Task: estimate the r²SCAN+rVV10 result for RbBr·H2O (Pmma).
Answer: valence band DOS mass 3.9 m₀, NV (300 K) 1.9e+20 per cm³ and energy offset between the first and second valence bands 0.05 eV

Q: What does r²SCAN+rVV10 give for BiF7Tl4 (C2/m)?
A: The valence band DOS mass is 6.0 m₀, the NV (300 K) is 3.7e+20 per cm³ and the energy offset between the first and second valence bands is 0.14 eV.

Q: What does r²SCAN+rVV10 give for Se4TaW (Pm)?
A: The valence band DOS mass is 4.6 m₀, the NV (300 K) is 2.5e+20 per cm³ and the splitting between the top valence band and the next same-spin band is 0.22 eV.

Q: What does r²SCAN+rVV10 give for monoclinic AsGe?
A: The valence band DOS mass is 1.1 m₀, the NV (300 K) is 2.8e+19 per cm³ and the energy offset between the first and second valence bands is 0.32 eV.

Task: estimate the r²SCAN+rVV10 result for SbOF (Pbca).
Answer: valence band DOS mass 3.8 m₀, NV (300 K) 1.8e+20 per cm³ and energy offset between the first and second valence bands 0.00 eV

Task: estimate the r²SCAN+rVV10 result for C8H7KS2 (P21/c).
Answer: valence band DOS mass 9.1 m₀, NV (300 K) 6.8e+20 per cm³ and energy offset between the first and second valence bands 0.00 eV

Task: estimate the r²SCAN+rVV10 result for HoI2Br (C2/m).
Answer: valence band DOS mass 1.2 m₀, NV (300 K) 3.2e+19 per cm³ and energy offset between the first and second valence bands 0.36 eV

Task: estimate the r²SCAN+rVV10 result for H5NO10P3Sm (P-1).
Answer: valence band DOS mass 5.6 m₀, NV (300 K) 3.3e+20 per cm³ and energy offset between the first and second valence bands 0.05 eV

Q: What does r²SCAN+rVV10 give for F8In2Zn3 (C2/m)?
A: The valence band DOS mass is 2.8 m₀, the NV (300 K) is 1.2e+20 per cm³ and the energy offset between the first and second valence bands is 1.15 eV.

Q: What does r²SCAN+rVV10 give for AtBr2In (C2/m)?
A: The valence band DOS mass is 1.5 m₀, the NV (300 K) is 4.6e+19 per cm³ and the energy offset between the first and second valence bands is 0.07 eV.

Q: What does r²SCAN give for CLiNS (Pnma)?
A: The valence band DOS mass is 2.5 m₀, the NV (300 K) is 1e+20 per cm³ and the energy offset between the first and second valence bands is 0.00 eV.

Task: estimate the r²SCAN+rVV10 result for HgO3V (P-1).
Answer: valence band DOS mass 3.0 m₀, NV (300 K) 1.3e+20 per cm³ and energy offset between the first and second valence bands 0.88 eV

Task: estimate the r²SCAN+rVV10 result for S3Th (Cmcm).
Answer: valence band DOS mass 1.8 m₀, NV (300 K) 6.1e+19 per cm³ and energy offset between the first and second valence bands 0.44 eV